First-principles data

crystal & space group & method & optical absorption per unit volume of a small spherical particle in water between 400 and 700 nm [μm²/μm³] & optical absorption per unit volume of a small spherical particle in water between 700 and 1350 nm [μm²/μm³] \\
\hline
Bi2Nb3Se6 & P63/mcm & r²SCAN+rVV10 & 11 & 4.2 \\
TaPt3 & No. 11 & DFT-r2SCAN & 6.9 & 3.6 \\
Ti2CrIr2AuAl2 & No. 115 & DFT-r2SCAN & 11 & 5.4 \\
Eu & Cmme & DFT-r2SCAN & 36 & 6.7 \\
ScPd4CuGa2 & No. 123 & DFT-r2SCAN & 16 & 9.4 \\
TaNi9Si2 & No. 123 & DFT-r2SCAN & 13 & 2.6 \\
Zr2TiN3 & No. 139 & DFT-r2SCAN & 55 & 1.7 \\
ScMgAu4Al2 & No. 166 & DFT-r2SCAN & 18 & 3.5 \\
Ti3NbGa2C2 & No. 156 & DFT-r2SCAN & 12 & 5.0 \\
Mg4Pd5In & P4/mmm & DFT-r2SCAN & 35 & 2.6 \\
Zr2NiGe & No. 11 & DFT-r2SCAN & 17 & 6.6 \\
Ca3LaRh2 & C2/m & DFT-r2SCAN & 21 & 6.7 \\
CuZnSb & F-43m & DFT-r2SCAN & 6.6 & 6.7 \\
Sr2ThHfP4 & No. 10 & r²SCAN+rVV10 & 13 & 3.3 \\
ScRhAuZn & No. 216 & DFT-r2SCAN & 21 & 5.9 \\
Ag4Al3 & No. 8 & DFT-r2SCAN & 12 & 2.4 \\